Computed values

Compound	Symmetry	Case	Theory	Cleavage energy [J/m2]
hafnium zirconium sulfide Hf₂ZrS₆	C2/m, No. 12	ultrathin sheet, 2-layer-thick film	PBE+D3(BJ)	0.42
GaS	R-3m	sheet, 2 layers	r²SCAN+D3(BJ)	0.28
3R-MoSSe	R3m, No. 160	ultrathin sheet, 1 monolayer	PET-OMAD-S+D3(BJ) (machine-learned potential)	0.90
Td-TaIrTe₄	-	ultrathin sheet, 2-layer-thick film	r²SCAN+D3(BJ)	0.44